First-principles data

Compound & Symmetry & System & Method & Remark & Result \\
\hline
Ni8Cd & I4/mmm & - & MACE-MPA-0 (machine-learned potential) & - & Hill shear modulus 73.60 GPa; Young's modulus (Voigt–Reuss–Hill average) 193.2 GPa; c11 279.3 GPa; c12 94.13 GPa; c13 141.9 GPa; c33 230.5 GPa \\
GaIn2Sb3 & C2/m & C2/m ordering & PET-MAD-S 1.6 (machine-learned potential) & - & Hill shear modulus 23.64 GPa; Young's modulus (Voigt–Reuss–Hill average) 61.66 GPa; Γ-point frequency of the computational cell's topmost phonon branch 144.3 cm⁻¹; Poisson's ratio (Voigt–Reuss–Hill average) 0.304; isotropic aggregate VP 3.482 km/s; polycrystalline shear wave velocity 1.847 km/s \\
InScN2 & P-3m1 & - & PBEsol & - & Hill shear modulus 61.38 GPa; Young's modulus (Voigt–Reuss–Hill average) 162.8 GPa; c11 222.3 GPa; c12 152.9 GPa; c13 104.1 GPa \\
NiRh4Al5 & P4/m & - & MACE-MPA-0 (machine-learned potential) & doubtful: the cell is unstable against strain in DFT & Hill shear modulus 94.25 GPa; Young's modulus (Voigt–Reuss–Hill average) 243.3 GPa; c11 314.2 GPa; c12 120.2 GPa; c13 144.1 GPa; c33 298.7 GPa \\